Calculated properties

Q: What does PBEsol+DMFT give for TiCoFe4 (F-43m)?
A: The Sommerfeld coefficient is 170.10 mJ/(mol K²).